DFT results

* Cs2PbHgCl6 in C2/m: r²SCAN+rVV10 bulk modulus B0 25 GPa
* ScInN2 in P-4m2: DFT-PBEsol bulk modulus B0 141 GPa
* Hf2TiTaN4 in I-4m2: DFT-PBEsol bulk modulus B0 303 GPa
* HfTaNbN3 in I4mm: MACE-MPA-0 (machine-learned potential) bulk modulus B0 332 GPa
* BaMg2Si2 in I4/mmm: DFT-PBEsol bulk modulus B0 53 GPa
* BeZn2Cu3 in P-3m1: PET-OMAD-S (machine-learned potential) bulk modulus B0 131 GPa
* TaNb2C3 in P-3m1: PET-OMat-S (machine-learned potential) bulk modulus B0 294 GPa
* Li4UO5 in I4/m: r²SCAN+rVV10 bulk modulus B0 93 GPa
* CaLa2Se4 in I-42d, no spin: DFT-r2SCAN bulk modulus B0 58 GPa
* Bi4Te3 in P-3m1: r²SCAN+rVV10 bulk modulus B0 27 GPa
* Rb2MgTi5O12 in Imm2: r²SCAN+rVV10 bulk modulus B0 77 GPa
* Cd2STe in P-4m2, +1.5% biaxial strain in the (001) plane: DFT-PBEsol bulk modulus B0 48 GPa